Calculated properties

[vdW-DF-cx] Hg₂PdCu₃ in P3̄m1, #164 (remark: doubtful: it includes the strain energy of another functional's geometry): energy of mixing from PdCu and HgCu in the Pm-3m structure = -38.54 meV/atom